β-MnS in F-43m
functional: r2SCAN and HSE06
remark: signs depend on the cell's orientation
piezoelectric constant d14: 5.4 pC/N

CdZnTe2 in P-4m2
functional: r2SCAN+rVV10 and r2SCAN
remark: signs depend on the cell's orientation
piezoelectric constant d15: -1.6 pC/N
piezoelectric constant d31: -0.3 pC/N

AlTaO4 in Pnc2, No. 30
functional: r2SCAN
remark: signs depend on the cell's orientation
piezoelectric constant d15: -12.9 pC/N
piezoelectric constant d24: 16.3 pC/N
piezoelectric constant d31: -1.9 pC/N
piezoelectric constant d32: 3.0 pC/N
piezoelectric constant d33: -3.2 pC/N

BaSrMgSi2O7 in P21, No. 4
functional: r2SCAN
remark: signs depend on the cell's orientation
piezoelectric constant d14: -2.8 pC/N
piezoelectric constant d16: -1.5 pC/N
piezoelectric constant d21: -1.2 pC/N
piezoelectric constant d22: -1.1 pC/N
piezoelectric constant d23: 0.9 pC/N
piezoelectric constant d25: 1.1 pC/N

V5W3O20 in P1, No. 1
functional: r2SCAN+U and HSE06
remark: signs depend on the cell's orientation
piezoelectric constant d31: -3.8 pC/N
piezoelectric constant d32: 0.6 pC/N
piezoelectric constant d33: 3.1 pC/N
piezoelectric constant d34: -1.2 pC/N
piezoelectric constant d35: -0.2 pC/N
piezoelectric constant d36: 0.4 pC/N

InPSeS3 in P1, No. 1
functional: r2SCAN+rVV10 and r2SCAN
remark: signs depend on the cell's orientation
piezoelectric constant d21: 0.9 pC/N
piezoelectric constant d22: 1.4 pC/N
piezoelectric constant d23: -0.3 pC/N
piezoelectric constant d24: 3.8 pC/N
piezoelectric constant d25: -1.2 pC/N
piezoelectric constant d26: 1.0 pC/N

cristobalite-type PON in I212121, No. 24
functional: r2SCAN
remark: signs depend on the cell's orientation
piezoelectric constant d14: -1.2 pC/N
piezoelectric constant d25: -2.1 pC/N
piezoelectric constant d36: -8.0 pC/N

BaFe2(PO4)2 in P1
functional: r2SCAN+U and HSE06
remark: signs depend on the cell's orientation
piezoelectric constant d21: -0.6 pC/N
piezoelectric constant d22: 0.4 pC/N
piezoelectric constant d23: -0.4 pC/N
piezoelectric constant d24: -7.6 pC/N
piezoelectric constant d25: -0.5 pC/N
piezoelectric constant d26: 5.3 pC/N

Zn2SiO4 in I-42d
functional: r2SCAN
remark: signs depend on the cell's orientation
piezoelectric constant d14: -0.9 pC/N
piezoelectric constant d36: 12.2 pC/N

Ba4OI6 in P63mc
functional: r2SCAN+rVV10 and r2SCAN
remark: signs depend on the cell's orientation
piezoelectric constant d15: -1.7 pC/N
piezoelectric constant d31: 2.7 pC/N
piezoelectric constant d33: -7.0 pC/N

V5O12 in C2, No. 5
functional: r2SCAN+U and HSE06
remark: signs depend on the cell's orientation
piezoelectric constant d34: -16.0 pC/N
piezoelectric constant d36: 15.5 pC/N

BN in F-43m
functional: r2SCAN
remark: signs depend on the cell's orientation
piezoelectric constant d14: -2.1 pC/N

Zn3Ga2Se6 in R3, No. 146
functional: r2SCAN
remark: signs depend on the cell's orientation
piezoelectric constant d11: 0.7 pC/N
piezoelectric constant d14: 0.9 pC/N
piezoelectric constant d15: -2.2 pC/N
piezoelectric constant d22: 0.0 pC/N
piezoelectric constant d31: -0.7 pC/N
piezoelectric constant d33: -0.4 pC/N

HgCdTe2 in Cm, No. 8
functional: r2SCAN+rVV10 and r2SCAN
remark: signs depend on the cell's orientation
piezoelectric constant d11: 2.2 pC/N
piezoelectric constant d12: -1.3 pC/N
piezoelectric constant d13: -0.9 pC/N
piezoelectric constant d15: 2.3 pC/N
piezoelectric constant d24: -4.4 pC/N
piezoelectric constant d26: -2.5 pC/N

Mg3HgSe4 in Pmn21
functional: r2SCAN+rVV10 and r2SCAN
remark: signs depend on the cell's orientation
piezoelectric constant d15: -14.3 pC/N
piezoelectric constant d24: -13.9 pC/N
piezoelectric constant d31: -4.5 pC/N
piezoelectric constant d32: -4.6 pC/N
piezoelectric constant d33: 8.6 pC/N